First-principles data

formula & symmetry & theory & formation energy from the elements [eV per atom] \\
\hline
BeMoO4 & I-4 & r2SCAN & -2.36 \\